First-principles data

Compound & Symmetry & System & Theory & Remark & Result \\
\hline
TlCaVS4 & P21/m & - & DFT-HSE06 & - & computed band gap 2.28 eV \\
Ca2ZnNiRu & Cm & - & PBEsol+SOC & - & density of states within about 0.4 eV of the Fermi level 0.699 states/eV per atom; largest spin moment on one atom 0.364 μB; largest orbital moment on one atom, in size 0.035 μB \\
orthorhombic cobalt sulphate (CoSO4) & Cmcm & - & r2SCAN+U & - & net moment 0.00 μB per atom \\
tetragonal lithium calcium germanate (Li2CaGeO4) & I-42m & temperature: 300 K & DFT-r2SCAN & - & lattice thermal conductivity within one 100 nm grain (a) 6.6 W/(m K); lattice thermal conductivity within one 100 nm grain (b) 6.6 W/(m K); lattice thermal conductivity within one 100 nm grain (c) 4.2 W/(m K) \\
Au3Ga4Al2 & Immm & (010) surface & DFT-r2SCAN & - & work function 4.69 eV \\
tetragonal ScZr5Ru8Bi2 & P4/mmm & (110) surface & RPBE & on the ZrRu side of (110), next to Ru and Zr & barrier to splitting adsorbed N2 in RPBE 1.02 eV; energy of N2's fragments side by side in RPBE -2.32 eV \\
orthorhombic Ca3Ir & Pnma & - & DFT-r2SCAN & - & states at the Fermi level 0.43 per eV per atom \\
K3TaCl2F6 & P-3m1 & - & DFT-r2SCAN & - & hole mass (in the ab plane) 38 m_e; hole mass (along c) 8.3 m_e \\
trigonal Ni2In3 & P-3m1 & +2.4% axial strain along [0001] at fixed cross-section & DFT-PBEsol & - & computed band gap 0.00 eV \\
rhombohedral CdGaSbSe & R3m & Si atom occupying a Ga lattice site (Si_Ga) & DFT-HSE06 & - & transition level above valence band (+1/0) 0.97 eV; transition level below conduction band (+1/0) 0.00 eV \\
H-lanthanum orthoborate & P2_1/m & F atom occupying an O lattice site (F_O), Wyckoff position 4f (0.34, 0.02, 0.67) & r2SCAN with HSE06 band edges & - & emission width at 300 K (hole capture at charge -1) 0.86 eV \\
Li4Mg & R-3m & - & r2SCAN+rVV10 & - & density 0.82 g/cm³; energy above competing phases 10 meV/atom; cohesive energy 1.67 eV/atom; states at Fermi level 0.39 per eV per atom \\